Simulation summary

Calculations on GePd<sub>2</sub>Pt<sub>2</sub>Si<sub>3</sub> [#6] with r2SCAN meta-GGA yield a unit-cell volume of 122.3 Å³, a number of formula units Z of 1 and a volume per atom of 15.28 Å³.
Calculations on KBF4 [P-421c] with r2SCAN meta-GGA yield a unit-cell volume (12 atoms) of 172.1 Å³.
With DFT (PBEsol), we obtain for C<sub>2</sub>Re [#194] a unit-cell volume (Z = 2) of 56.62 Å³ and a volume per atom of 9.437 Å³.
Calculations on O<sub>8</sub>ScSe<sub>2</sub>Tl [#164] with r2SCAN meta-GGA yield a unit-cell volume of 206.2 Å³ and a number of atoms in the cell of 12.
With DFT (PBEsol), we obtain for Cl<sub>6</sub>SnTi [#225] a unit-cell volume (Z = 4) of 1058 Å³.
With PET-OMAD-S (machine-learned potential), we obtain for Au4Sn2Bi3 [C2/m] (remark: doubtful: it relaxed to a cell whose proportions differ from the given one's by over 8%) a unit-cell volume of 435.5 Å³, a number of atoms in the cell of 18 and a volume per atom of 24.20 Å³.
With r2SCAN+rVV10, we obtain for tetragonal FeSe a unit-cell volume (4 atoms) of 84.04 Å³ and a volume per atom of 21.01 Å³.
With r2SCAN meta-GGA, we obtain for NiTa<sub>5</sub> [#12] a unit-cell volume (Z = 2) of 202.3 Å³ and a volume per atom of 16.86 Å³.
With DFT (PBE), we obtain for ordered Cd<sub>0.5</sub>Hg<sub>0.5</sub>S<sub>0.5</sub>Se<sub>0.5</sub> [#156] a unit-cell volume (4 atoms) of 113.7 Å³.
Calculations on chalcopyrite InLiSe<sub>2</sub> with r2SCAN+rVV10 yield a unit-cell volume of 414.2 Å³ and a number of formula units Z of 4.
Calculations on AlAs<sub>2</sub>In<sub>3</sub>P<sub>2</sub> [#35] with mBEEF yield a unit-cell volume of 409.0 Å³ and a number of formula units Z of 2.
Calculations on LuScGa2O6 [P-3m1] with SevenNet-l3i5 (machine-learned potential) yield a unit-cell volume (10 atoms) of 117.4 Å³.